First-principles data

r2SCAN meta-GGA gives Cl2O5Ra3Tl2 (#139) a Vzz(Tl) of 12.7 ×10²¹ V/m², a Tl quadrupolar asymmetry parameter ηQ of 0.00, a Vzz(Cl) of 1.43 ×10²¹ V/m², a Cl quadrupolar asymmetry parameter ηQ of 0.00, a magnitude of CQ(Cl) of 2.82 MHz and a highest NQR transition frequency for Cl of 1.41 MHz. r2SCAN meta-GGA gives intermetallic Sr2PtZn (#38) a Vzz(Zn) of 5.65 ×10²¹ V/m², a Zn quadrupolar asymmetry parameter ηQ of 0.98, a magnitude of CQ(Zn) of 16.7 MHz and a highest NQR transition frequency for Zn of 4.42 MHz. r2SCAN+U predicts that Ge2O6V (#14) has a Vzz(V) of 8.94 ×10²¹ V/m², a V quadrupolar asymmetry parameter ηQ of 0.40, a magnitude of CQ(V) of 11.2 MHz and a highest NQR transition frequency for V of 2.37 MHz. r2SCAN meta-GGA gives K2TeO2F4 (I4/m) a Vzz(O) of 17.0 ×10²¹ V/m², an O quadrupolar asymmetry parameter ηQ of 0.00, a magnitude of CQ(O) of 10.5 MHz, a highest NQR transition frequency for O of 3.15 MHz, a Vzz(F) of 13.9 ×10²¹ V/m² and a F quadrupolar asymmetry parameter ηQ of 0.09. r2SCAN meta-GGA gives Sc4Mg3Al (R-3m) a Vzz(Al) of -0.11 ×10²¹ V/m², an Al quadrupolar asymmetry parameter ηQ of 0.00, a magnitude of CQ(Al) of 0.403 MHz and a highest NQR transition frequency for Al of 0.121 MHz. r2SCAN meta-GGA gives intermetallic HfMoAg (#129) a Vzz(Hf) of 11.3 ×10²¹ V/m², a Hf quadrupolar asymmetry parameter ηQ of 0.00, a magnitude of CQ(Hf) of 920 MHz, a highest NQR transition frequency for Hf of 197 MHz, a Vzz(Mo) of 0.84 ×10²¹ V/m² and a Mo quadrupolar asymmetry parameter ηQ of 0.00. r2SCAN meta-GGA gives HO7P2Tl (#14) a Vzz(Tl) of 7.48 ×10²¹ V/m², a Tl quadrupolar asymmetry parameter ηQ of 0.19, a Vzz(H) of 3.42 ×10²¹ V/m², a H quadrupolar asymmetry parameter ηQ of 0.09, a magnitude of CQ(H) of 0.236 MHz and a highest NQR transition frequency for H of 0.182 MHz. r2SCAN meta-GGA predicts that YAsSe (I4/mmm) has a Vzz(Y) of 3.07 ×10²¹ V/m², an Y quadrupolar asymmetry parameter ηQ of 0.00, a Vzz(As) of -33.4 ×10²¹ V/m², an As quadrupolar asymmetry parameter ηQ of 0.16, a magnitude of CQ(As) of 251 MHz and a highest NQR transition frequency for As of 126 MHz. r2SCAN+rVV10 predicts that Cs3TlU2Se6 (C2/m) has a Vzz(Tl) of 12.0 ×10²¹ V/m² and a Tl quadrupolar asymmetry parameter ηQ of 0.38. r2SCAN+U gives silver zinc cobalt fluoride (Ag2ZnCoF6) (#14) a Vzz(Co) of 9.40 ×10²¹ V/m², a Co quadrupolar asymmetry parameter ηQ of 0.11, a magnitude of CQ(Co) of 95.4 MHz and a highest NQR transition frequency for Co of 20.4 MHz. r2SCAN meta-GGA predicts that O8P2SiSn (#12) has a Vzz(Sn) of -7.36 ×10²¹ V/m², a Sn quadrupolar asymmetry parameter ηQ of 0.28, a Vzz(Si) of -1.88 ×10²¹ V/m², a Si quadrupolar asymmetry parameter ηQ of 0.32, a Vzz(P) of -2.77 ×10²¹ V/m² and a P quadrupolar asymmetry parameter ηQ of 0.02. r2SCAN+rVV10 predicts that Pt2S6Sb (#12) has a Vzz(Sb) of 8.04 ×10²¹ V/m², a Sb quadrupolar asymmetry parameter ηQ of 0.19, a magnitude of CQ(Sb) of 106 MHz and a highest NQR transition frequency for Sb of 31.4 MHz. r2SCAN meta-GGA predicts that sodium silver gold arsenide (Na4AgAuAs2) (#12) has a Vzz(As) of -7.47 ×10²¹ V/m², an As quadrupolar asymmetry parameter ηQ of 0.63, a magnitude of CQ(As) of 56.1 MHz and a highest NQR transition frequency for As of 29.9 MHz. r2SCAN meta-GGA gives Sc8CP3Se3 (R-3m) a Vzz(C) of 0.10 ×10²¹ V/m², a C quadrupolar asymmetry parameter ηQ of 0.00, a Vzz(P) of 0.73 ×10²¹ V/m², a P quadrupolar asymmetry parameter ηQ of 0.82, a Vzz(Se) of 1.93 ×10²¹ V/m² and a Se quadrupolar asymmetry parameter ηQ of 0.09. r2SCAN meta-GGA gives BaSrSiO4 (P212121) a Vzz(Ba) of -6.88 ×10²¹ V/m², a Ba quadrupolar asymmetry parameter ηQ of 0.84, a magnitude of CQ(Ba) of 39.2 MHz, a highest NQR transition frequency for Ba of 21.8 MHz, a Vzz(Sr) of 4.85 ×10²¹ V/m² and a Sr quadrupolar asymmetry parameter ηQ of 0.40. r2SCAN meta-GGA predicts that intermetallic YRh4Al8 (#139) has a Vzz(Y) of 4.76 ×10²¹ V/m², an Y quadrupolar asymmetry parameter ηQ of 0.00, a Vzz(Rh) of -6.54 ×10²¹ V/m² and a Rh quadrupolar asymmetry parameter ηQ of 0.28. r2SCAN+rVV10 gives cubic AsBaPt a Vzz(Ba) of -3.33 ×10²¹ V/m², a Ba quadrupolar asymmetry parameter ηQ of 0.00, a magnitude of CQ(Ba) of 19.0 MHz, a highest NQR transition frequency for Ba of 9.50 MHz, a Vzz(As) of -4.22 ×10²¹ V/m² and an As quadrupolar asymmetry parameter ηQ of 0.00. r2SCAN meta-GGA gives zirconium zinc germanide (ZrZnGe) (#139) a Vzz(Zr) of -0.37 ×10²¹ V/m², a Zr quadrupolar asymmetry parameter ηQ of 0.00, a magnitude of CQ(Zr) of 1.58 MHz, a highest NQR transition frequency for Zr of 0.474 MHz, a Vzz(Zn) of 2.66 ×10²¹ V/m² and a Zn quadrupolar asymmetry parameter ηQ of 0.15. r2SCAN+rVV10 predicts that GeO (Pmn21) has a Vzz(Ge) of -15.3 ×10²¹ V/m², a Ge quadrupolar asymmetry parameter ηQ of 0.21, a magnitude of CQ(Ge) of 72.3 MHz, a highest NQR transition frequency for Ge of 12.0 MHz, a Vzz(O) of -10.2 ×10²¹ V/m² and an O quadrupolar asymmetry parameter ηQ of 0.22. r2SCAN+U gives chromium rhodium oxide (CrRhO4) (#14) a Vzz(Cr) of -5.37 ×10²¹ V/m², a Cr quadrupolar asymmetry parameter ηQ of 0.25, a magnitude of CQ(Cr) of 19.5 MHz, a highest NQR transition frequency for Cr of 9.85 MHz, a Vzz(Rh) of -6.66 ×10²¹ V/m² and a Rh quadrupolar asymmetry parameter ηQ of 0.75. r2SCAN meta-GGA predicts that zinc palladium scandium oxide (ZnPdScO4) (#15) has a Vzz(Zn) of 1.12 ×10²¹ V/m², a Zn quadrupolar asymmetry parameter ηQ of 0.20, a magnitude of CQ(Zn) of 3.30 MHz, a highest NQR transition frequency for Zn of 0.982 MHz, a Vzz(Sc) of 1.53 ×10²¹ V/m² and a Sc quadrupolar asymmetry parameter ηQ of 0.66. r2SCAN+U gives BFe2GaO5 (#55) a Vzz(Ga) of -3.69 ×10²¹ V/m², a Ga quadrupolar asymmetry parameter ηQ of 0.88, a magnitude of CQ(Ga) of 15.3 MHz, a highest NQR transition frequency for Ga of 8.56 MHz, a Vzz(B) of 2.62 ×10²¹ V/m² and a B quadrupolar asymmetry parameter ηQ of 0.04. r2SCAN+rVV10 gives cesium yttrium scandium telluride (Cs3YSc2Te6) (#12) a Vzz(Y) of 0.67 ×10²¹ V/m², an Y quadrupolar asymmetry parameter ηQ of 0.45, a Vzz(Sc) of 0.086 ×10²¹ V/m², a Sc quadrupolar asymmetry parameter ηQ of 0.57, a magnitude of CQ(Sc) of 0.458 MHz and a highest NQR transition frequency for Sc of 0.095 MHz. r2SCAN meta-GGA predicts that BaAuF6 (C2/m) has a Vzz(Ba) of -19.0 ×10²¹ V/m², a Ba quadrupolar asymmetry parameter ηQ of 0.49, a magnitude of CQ(Ba) of 109 MHz and a highest NQR transition frequency for Ba of 56.5 MHz.